r2SCAN predicts that AgZn4In (space group #216) has a distance to the convex hull of 79 meV per atom, an atomization energy per atom of 1.81 eV/atom, a density of states at the Fermi energy of 0.22 per eV per atom, an unenhanced Sommerfeld coefficient γ of 3.12 mJ/(mol K²) and a density ρ of 8.16 g/cm^3.
r2SCAN predicts that BaMg2AgGe (space group I4mm) has a distance to the convex hull of 62 meV per atom, an atomization energy per atom of 2.85 eV/atom, a density of states at the Fermi energy of 0.41 per eV per atom, an unenhanced Sommerfeld coefficient γ of 4.85 mJ/(mol K²) and a density ρ of 4.76 g/cm^3.